Calculated properties

GGA-PBEsol run on Ag2Ge13O24 [P21/c] finished: ⟨γ⟩_Wulff = 0.53 J/m2, surface area fraction of the dominant form on the equilibrium crystal shape = 66 %, ECS flatness = 3.28, elongation of the Wulff shape = 1.23, Wulff crystal sphericity = 0.67, formation energy of a 5-nanometer particle = -1.519 eV/atom